Calculated properties

r2SCAN+U predicts that NiO₃V (space group P-1, No. 2) has a mean Ni on-site force constant of 193 N/m, a mean V on-site force constant of 376 N/m and a mean O on-site force constant of 220 N/m.